Calculated properties

rhombohedral NbHfC₂ (R-3m, #166), (10-14) surface plane by the study of adsorption in HSE06+D4 (starting from r2SCAN's structures) => oxygen adsorption energy E_ads at the HSE06-D4 level 0.15 eV
rhombohedral InZnAsTe (R3m, #160), (11-20) surface plane by the study of adsorption in HSE06+D4 (starting from r2SCAN+rVV10's structures) => oxygen adsorption energy E_ads at the HSE06-D4 level 1.38 eV, sulfur adsorption energy E_ads at the HSE06-D4 level 0.06 eV, E_ads(O) − E_ads(S) (HSE06+D4) 1.314 eV